Simulation summary

We ran r2SCAN on the radium nickel oxide RaNiO3 [P63/mmc] and found that its unit cell volume is 139.9 Å³ and its number of atoms in the cell is 10.
We ran MS-B86bl on VRh intermetallic [Pm-3m] and found that its volume of the conventional unit cell is 27.97 Å³ and its number of atoms in the cell is 2.
We ran PBE on CdZnTe2 [P3m1] and found that its conventional cell volume is 131.0 Å³ and its number of atoms in the cell is 4.
We ran BEEF-vdW on the zirconium molybdenum telluride ZrMoTe4 [Pmmn] and found that its conventional cell volume (Z = 2) is 348.7 Å³.
We ran r2SCAN on Ba2CaF6 [I4/mmm] and found that its unit-cell volume (18 atoms) is 316.8 Å³.
When half-Heusler MgCuSb [F-43m] is calculated with r2SCAN, the volume of the unit cell (12 atoms) is 236.3 Å³.
We ran PBEsol on AgSeF6 [Fm-3m] and found that its cell volume (Z = 4) is 565.0 Å³ and its volume per atom is 17.66 Å³.
We ran MACE-MPA-0 (machine-learned potential) on the zirconium cobalt nickel silicide ZrCo5NiSi6 [Cmm2] and found that its unit-cell volume (Z = 2) is 313.6 Å³.
We ran r2SCAN on K2MgMo2O8·2H2O [P-1] and found that its conventional cell volume (19 atoms) is 249.5 Å³.
When the indium aluminum nitride In4AlN5 [I-4m2] is calculated with PBEsol, the volume of the conventional unit cell is 286.9 Å³, the number of atoms in the cell is 20 and the volume per atom is 14.35 Å³.
When CoNi5Pt2 intermetallic [C2/m] is calculated with r2SCAN, the cell volume V is 381.8 Å³, the number of formula units Z is 4 and the volume per atom is 11.93 Å³.
When Ge5SiN8 [Pm] is calculated with PET-OMAD-S (machine-learned potential), the unit cell volume is 168.5 Å³, the number of formula units Z is 1 and the volume per atom is 12.04 Å³.
When La3CSn [Pm-3m] is calculated with LDA, the volume of the conventional unit cell (Z = 1) is 135.6 Å³.
When brannerite-type manganese metavanadate [C2/m] is calculated with r²SCAN+U, the cell volume V (Z = 2) is 203.2 Å³.
We ran PBEsol on NbPt3 intermetallic [Fmmm] and found that its unit cell volume is 246.1 Å³, its number of atoms in the cell is 16 and its volume per atom is 15.38 Å³.
We ran r²SCAN+rVV10 on K2TlSbI6 [R3] and found that its conventional cell volume (hexagonal axes, 30 atoms) is 1358 Å³.